First-principles data

We ran PBEsol on ordered AlIn<sub>0.5</sub>Ga<sub>0.5</sub>O<sub>3</sub> (No. 146) and found that its unit-cell volume (hexagonal axes, 30 atoms) is 291.3 Å³.